Calculations on tetragonal Rh₂PdPt₃ (P4/mmm) with r2SCAN+SOC yield a magnetic anisotropy constant of 3.84 MJ/m³.